## LaMo2SiGeC [P4mm]
DFT (r2SCAN) results
unit cell volume (6 atoms): 100.1 Å³

## RaCu2O4 [Cmmm]
hybrid DFT (HSE06) results
conventional cell volume (14 atoms): 233.4 Å³

## Co₂YP₂ [Fmmm]
DFT (LDA) results
conventional cell volume: 261.7 Å³
number of atoms in the cell: 20
volume per atom: 13.08 Å³

## La2Ga2Te [P63/mmc]
r2SCAN+rVV10 results
volume of the unit cell: 280.1 Å³
number of atoms in the cell: 10

## GePb4C [Cm]
PET-OMAD-S (machine-learned potential) results
remark: doubtful: it relaxed to a cell whose proportions differ from the given one's by over 8%
unit cell volume: 338.3 Å³
number of formula units Z: 2
volume per atom: 28.19 Å³

## Nb₃SBr₇ [P3m1]
r2SCAN+rVV10 results
cell volume (Z = 1): 277.0 Å³

## C21H12OSe2 [P2/c]
HSE06+D3(BJ) results
remark: doubtful: the cells may differ in a second way, such as a distortion that only some of them made, so their differences needn't come from the stated change
conventional cell volume (72 atoms): 774.8 Å³

## HgNa₂Se₂ [I4/mmm]
SevenNet-0 (machine-learned potential) results
conventional cell volume: 302.9 Å³
number of atoms in the cell: 10

## ordered Na₀.₅Li₀.₅Cl [P4/mmm]
PET-OMAD-S+D3(BJ) (machine-learned potential) results
conventional cell volume (4 atoms): 73.77 Å³

## IrRu3Se8 [R-3]
DFT-PBEsol results
conventional cell volume (hexagonal axes): 624.9 Å³
number of atoms in the cell: 36

## Ir₈W [I4/mmm]
DFT-PBEsol results
cell volume V (Z = 2): 255.4 Å³

## ZnO [P3m1]
r2SCAN+D3(BJ)-ATM results
cell volume: 140.7 Å³
number of formula units Z: 6

## MoAgCuTe₄ [P222]
r2SCAN+rVV10 results
cell volume (Z = 1): 210.2 Å³
volume per atom: 30.03 Å³

## cubic TaN
SCAN results
unit cell volume: 84.15 Å³
number of formula units Z: 4

## RuPdSbTe₃ [Pm]
r2SCAN+rVV10 results
unit cell volume: 143.0 Å³
number of atoms in the cell: 6
volume per atom: 23.83 Å³

## Hf₂Se₃ [R3̄]
PET-MAD-S 1.6 (machine-learned potential) results
cell volume (hexagonal axes): 690.4 Å³
number of formula units Z: 6

## Ca₂Sr₂As₂S [I4/mmm]
hybrid DFT (HSE06) results
volume of the unit cell (14 atoms): 422.7 Å³

## EuKI₃ [Cmcm]
r2SCAN+rVV10 results
unit cell volume (20 atoms): 834.0 Å³
volume per atom: 41.70 Å³

## CsGeI₃ [P4/mbm]
DFT-PBEsol results
cell volume V: 401.7 Å³
number of formula units Z: 2

## SnAg₂SeS₂ [Imm2]
r2SCAN+rVV10 results
unit cell volume: 301.4 Å³
number of atoms in the cell: 12

## RbCsTeSe [P3m1]
MS1 results
volume of the unit cell: 193.7 Å³
number of formula units Z: 1

## KMnAs [P4/nmm]
r2SCAN+rVV10 results
volume of the conventional unit cell (Z = 2): 145.3 Å³

## NiPtSi₂ [Pmn2₁]
DFT-PBEsol results
volume of the conventional unit cell (8 atoms): 107.6 Å³

## PtBa₃O₄ [I4/mmm]
PET-OMat-S+D3(BJ) (machine-learned potential) results
volume of the conventional unit cell: 294.6 Å³
number of atoms in the cell: 16

## MnZrO₄ [P2₁/c]
DFT-PBEsol results
unit cell volume: 129.9 Å³
number of formula units Z: 2

## Al₆Co₆VNb₄TaLi₆ [P1]
DFT (r2SCAN) results
cell volume (Z = 1): 316.3 Å³

## TaSiC₂ [P6₃mc]
MS-PBEl results
unit cell volume: 98.74 Å³
number of atoms in the cell: 8

## TaTlSe₂ [P6̄m2]
DFT (r2SCAN) results
conventional cell volume (Z = 1): 92.72 Å³

## Na2Mg2PSb [P4mm]
BLYP results
unit-cell volume: 153.5 Å³
number of formula units Z: 1
volume per atom: 25.58 Å³

## SnInAu₄Sb₂ [I4/mmm]
DFT (r2SCAN) results
cell volume: 369.2 Å³
number of formula units Z: 2
volume per atom: 23.08 Å³

## ordered In₀.₅Al₀.₅N [P3m1]
DFT-PBE results
unit cell volume: 159.2 Å³
number of atoms in the cell: 12

## LiV2F6 [R3]
DFT (r2SCAN) results
volume of the unit cell (hexagonal axes, Z = 3): 312.4 Å³
volume per atom: 11.57 Å³